First-principles data

With DFT-r2SCAN, we obtain for the strontium copper fluoride SrCu7F12 in No. 204 a magnetic moment of 3.0 μB per formula unit.
With DFT-r2SCAN, we obtain for intermetallic Na2Au3Ga5 in No. 36 a net moment of 0.00 μB per formula unit.
With DFT-r2SCAN, we obtain for the cadmium zinc manganese oxide Cd24Zn7MnO32 in No. 8 a net magnetic moment of 0.00 μB/formula unit.
With optB88-vdW, we obtain for intermetallic FePd2 in No. 62 a net magnetic moment of 3.74 μB per formula unit.